Q: What does DFT (r2SCAN) give for Pd9InSn2 (P4/mmm) (remark: doubtful: two programs disagree under PBEsol)?
A: The real refractive index (193 nm) is 1.391.